{"formula": "Al3In3Se2S4", "sg": "P1", "xc": "LDA", "remark": "doubtful: it includes the strain energy of another functional's geometry", "formation energy [eV per atom]": -0.79}
{"formula": "HfIrSi2", "sg": "Pmn21", "xc": "AM05", "formation energy [eV per atom]": -0.76}
{"formula": "CrW3C2N2", "sg": "P-6m2", "xc": "r²SCAN", "formation energy [eV per atom]": -0.19}
{"formula": "Sr3InSn3", "sg": "C2/m", "xc": "r²SCAN", "formation energy [eV per atom]": -0.69}
{"formula": "CsLuSeTe", "sg": "R3m", "xc": "PET-MAD-S 1.6 (machine-learned potential)", "formation energy [eV per atom]": -1.75}
{"formula": "Ta6MoW4Ru", "sg": "Imm2", "xc": "r2SCAN+rVV10", "remark": "doubtful: it includes the strain energy of another functional's geometry", "formation energy [eV per atom]": -0.20}
{"formula": "monoclinic VBiO4", "sg": "C2/c", "xc": "HSE06", "formation energy [eV per atom]": -1.95}
{"formula": "Heusler Ni2VSn", "sg": "Fm-3m", "xc": "optB88-vdW", "formation energy [eV per atom]": -0.10}